{"compound": "CoNiAl2", "space_group": "Cm", "method": "PBEsol+DMFT", "electronic heat capacity coefficient γ [mJ/(mol K²)]": 5.940}